Calculated properties

crystal & symmetry & case & functional & lattice thermal conductivity along the a axis within a single 100 nm grain [W m-1 K-1] & b-axis lattice thermal conductivity of a single 100 nm grain [W m-1 K-1] & κ_L ∥ c (within one 100 nm grain) [W m-1 K-1] \\
\hline
Gd4Zr3O12 & P-1 & at 600 K & DFT (r2SCAN) & 1.6 & 1.6 & 1.5 \\
As1 P1 Sb2 Sr6 & P2_1/c & temperature: 300 K & r2SCAN+rVV10 & 0.53 & 0.64 & 0.61 \\
CrBr3 & R-3 & at 600 K & r2SCAN+U+rVV10 & 2.2 & 2.2 & 0.34 \\
Nb2FePtSn2 & I-42d & at 600 K & DFT (r2SCAN) & 3.3 & 3.3 & 3.1 \\
Al1 La3 S7 V1 & P6_3 & temperature: 300 K & DFT (r2SCAN) & 1.2 & 1.2 & 2.2 \\
In4 S3 & Pnnm & temperature: 300 K & r2SCAN+rVV10 & 0.47 & 0.47 & 1.0 \\
Al3 Cu1 P2 Se2 & P-4m2 & temperature: 600 K & DFT (r2SCAN) & 3.5 & 3.5 & 1.0 \\
Al2 Mg1 N4 Si1 & I-42m & temperature: 600 K & DFT (r2SCAN) & 32 & 32 & 30 \\
Ba2 La1 O6 Sb1 & R-3 & temperature: 300 K & DFT (r2SCAN) & 1.1 & 1.1 & 1.2 \\
Cr3 Cu1 O16 P4 & Pm & temperature: 600 K & r2SCAN+U & 3.8 & 4.2 & 3.5 \\
Ca5 P8 & C2/m & temperature: 300 K & DFT (r2SCAN) & 3.2 & 3.1 & 4.0 \\
terbium orthotantalate & C2/c & temperature: 600 K & DFT (r2SCAN) & 3.0 & 2.0 & 3.0 \\
Na1 Se2 Tb1 & R-3m & temperature: 300 K & r2SCAN+rVV10 & 3.9 & 3.9 & 1.2 \\
H6 Li4 Os1 & R-3c & temperature: 300 K & DFT (r2SCAN) & 3.0 & 3.0 & 4.3 \\
Cd1 Cu2 Ge1 S3 Se1 & Cm & temperature: 300 K & DFT (r2SCAN) & 2.1 & 2.1 & 1.7 \\
corundum-type In2O3 & R-3c & at 600 K & DFT (r2SCAN) & 4.7 & 4.7 & 4.3 \\